Calculated properties

At the GFN1-xTB (tight binding) level, Si5Ge (space group P2_1) shows an energy of mixing from Ge and Si in the P43212 structure of -53.15 meV/atom.